Calculated properties

Compound & Symmetry & Theory & Result \\
\hline
InB2As2Sb & Imm2 & LDA & cell volume (Z = 2) 220.6 Å³ \\
Sr$_2$NbWO$_6$ (strontium niobium tungsten oxide) & #83 & LDA & conventional cell volume (Z = 1) 122.8 Å³ \\
ZnH$_6$C$_5$O$_4$ & #13 & r2SCAN+rVV10 & conventional cell volume 585.0 Å³; number of formula units Z 4; volume per atom 9.140 Å³ \\
K$_2$InH$_5$ (potassium indium hydride) & #123 & PBEsol+D3(BJ) & unit cell volume (Z = 1) 127.5 Å³ \\